DFT results

Calculations on Ca₂CrRhO₆ (space group P2₁/c) with r²SCAN+U yield a D(EF) of 0.38 per eV per atom.
With r²SCAN, we obtain for V4Mn5Al (space group P4/mmm) a V 3d partial density of states at the Fermi level per eV per V atom of 0.51, a Mn 3d partial density of states at the Fermi level per eV per Mn atom of 0.35 and an Al 3p partial density of states at the Fermi level per eV per Al atom of 0.21.
With MS-PBEl, we obtain for the MgCdS₂ (100) surface (space group Pna2₁) (film 10.6 angstroms in thickness) a CBM depth below vacuum of 3.45 eV.
Calculations on TaNbO₅ (space group Cc) with r²SCAN yield a phonon free energy Fph(50 K) of 69 meV per atom, a phonon free energy Fph(100 K) of 68 meV per atom, a phonon free energy Fph(200 K) of 58 meV per atom, a phonon free energy Fph(298 K) of 41 meV per atom, a phonon free energy Fph(600 K) of -47 meV per atom and a phonon free energy Fph(1000 K) of -218 meV per atom.
With r²SCAN+rVV10, we obtain for DySBr (space group Pmmn) (T = 300 K) a cutoff frequency for 50% of the phonon heat transport in 100 nm grains of 58 cm-1 and a cutoff frequency for 90% of the phonon heat transport in 100 nm grains of 225 cm-1.
With r²SCAN, we obtain for ZrSnO₄ (space group C2/c) a m*_DOS (electrons) of 0.77 m_e, an effective density of states in the conduction band at 300 K of 1.7e+19 per cm³, an energy of the next conduction band above the lowest one of 0.20 eV, a mh* of 3.0 m_e, a hole DOS mass mdh of 4.0 m_e and a valence band effective density of states Nv at 300 K of 2e+20 per cm³.
With r²SCAN, we obtain for Sr3NpO6 (space group R-3) an in-plane (ab) electron effective mass of 48 m_e.
With vdW-DF3-opt1, we obtain for the (010) surface of NbV2C (space group Cmcm) (8.8 Å film) (remark: doubtful: it includes the strain energy of another functional's geometry) a specific surface energy of 3.16 J/m^2.